* RbY₇Te₂₀ [P-1, triclinic]: r2SCAN+rVV10 net moment 0.00 μB/formula unit
* perovskite YbCoO₃: r2SCAN+U net moment 1.0 μB/formula unit
* L12 PtCo₃: HSE06 hybrid DFT net moment 6.51 μB/formula unit
* CaCu₃Pt₄O₁₂ [Im-3, cubic]: r2SCAN meta-GGA net moment 0.00 μB/formula unit
* LuNi₅ [P6/mmm, hexagonal]: revTPSS net moment 1.60 μB/formula unit
* Ti₃SeBr₇ [P3m1, trigonal]: r2SCAN+rVV10 net moment 3.00 μB/formula unit
* ScBe2C2 [P-3m1]: r2SCAN meta-GGA net moment 0.00 μB/formula unit
* La2NiTiO6 [P21/m]: r2SCAN+U net moment 0.00 μB/formula unit
* iron mononitride (FeN) [P4₂/mmc, tetragonal]: r2SCAN meta-GGA net moment 0.00 μB/formula unit
* Li₁₁Ir₇Pt₄Ga₂₂ [I4/mmm, tetragonal]: r2SCAN meta-GGA net moment 0.00 μB/formula unit
* Mg4Nb2O9 [P-3c1]: r2SCAN meta-GGA net moment 0.00 μB/formula unit
* TlCaI3 [Cmcm]: r2SCAN+rVV10 net moment 0.00 μB/formula unit
* CeB₂C₂ [P4/mbm, tetragonal]: r2SCAN+rVV10 net moment 0.9 μB/formula unit
* HfZrFe2Al2 [P-62m]: GGA-PBE net moment 0.01 μB/formula unit
* Hf₄VS₈Te₂ [P3m1, trigonal]: MVS (remark: another spin order may be lower) net moment 1.25 μB/formula unit
* La₂RuN₃ [Immm, orthorhombic]: GGA-PBEsol (remark: the magnetic order is undecided) net moment 0.00 μB/formula unit
* SnSb2O6(OH)2 [C2/m]: r2SCAN+rVV10 net moment 0.00 μB/formula unit
* BaLuMn2O6 [P4/mmm]: OFR2 (remark: another spin order may be lower) net moment 7.00 μB/formula unit
* manganese(II) diarsenate (Mn₂As₂O₇) [C2/m, monoclinic]: PBEsol0 (remark: not the ground state) net moment 10.00 μB/formula unit
* Hg2AuAlSe4 [I-42m]: r2SCAN+rVV10 net moment 0.00 μB/formula unit
* Li₄FePdO₆ [C2, monoclinic]: r2SCAN+U net moment 4.00 μB/formula unit
* alpha-MnTe [P63/mmc]: r2SCAN meta-GGA net moment 0.00 μB/formula unit
* K2BaBi3MnFe5O15 [Pmmn]: r2SCAN meta-GGA net moment 0.00 μB/formula unit
* Th₄TiGe₄MoN₁₄ [Cm, monoclinic]: HSE06 hybrid DFT net moment 0.00 μB/formula unit
* Sc3MoN4 [P-1]: r2SCAN meta-GGA net moment 0.00 μB/formula unit
* Zr₄O [R-3, rhombohedral]: r2SCAN meta-GGA net moment 0.00 μB/formula unit
* W₂Mn₂Fe₂GaAl [P-4m2, tetragonal]: r2SCAN meta-GGA net moment 0.00 μB/formula unit
* Ba₂AgH₅ [P4/mmm, tetragonal]: HSE06 hybrid DFT net moment 0.00 μB/formula unit
* Li₂EuGeS₄ [I-42m, tetragonal]: r2SCAN+D4 (remark: in its own antiferromagnetic order) net moment 0.00 μB/formula unit
* infinite-layer CaCuO₂: HSE06 hybrid DFT net moment 0.00 μB/formula unit
* Ca₂Ag₂Bi₂Ge₂(OH)₂Se₇ [P2₁/m, monoclinic]: r2SCAN+rVV10 net moment 0.00 μB/formula unit
* BaAg2Au3 [P6/mmm]: r2SCAN meta-GGA net moment 0.00 μB/formula unit